Computed values

## Ba$_3$Nb/a-HfSiO$_4$ interface
r2SCAN meta-GGA results
remark: a learned potential made the glass
work function of the separated electrode: 2.32 eV

## crystalline TiZrN$_2$/a-ZrO$_2$ interface, with 2 O/nm² at the interface
r2SCAN meta-GGA results
remark: a learned potential made the glass
work function of the separated electrode: 4.848 eV
work of separation with slabs frozen at the interface geometry: 4.127 J/m^2

## crystalline Mo$_3$Mg/a-HfO$_2$ interface
r2SCAN meta-GGA results
remark: a learned potential made the glass
work function of the separated electrode: 4.300 eV
work of separation with slabs frozen at the interface geometry: 2.455 J/m^2

## Ga/a-ZrO$_2$ interface
r2SCAN meta-GGA results
remark: a learned potential made the glass
work function of the separated electrode: 4.18 eV
work of separation with slabs frozen at the interface geometry: 0.840 J/m^2

## Co$_3$Zr/a-ZrO$_2$ interface
r2SCAN meta-GGA results
remark: a learned potential made the glass
work function of the separated electrode: 3.739 eV
work of separation with slabs frozen at the interface geometry: 3.151 J/m^2

## crystalline AlTi/a-HfO$_2$ interface, with 2 O/nm² at the interface
r2SCAN meta-GGA results
remark: a learned potential made the glass
work function of the separated electrode: 4.084 eV
work of separation with slabs frozen at the interface geometry: 3.624 J/m^2

## Re$_3$Hf/a-Al$_2$O$_3$ interface
r2SCAN meta-GGA results
remark: a learned potential made the glass
work function of the separated electrode: 3.64 eV
work of separation with slabs frozen at the interface geometry: 3.04 J/m^2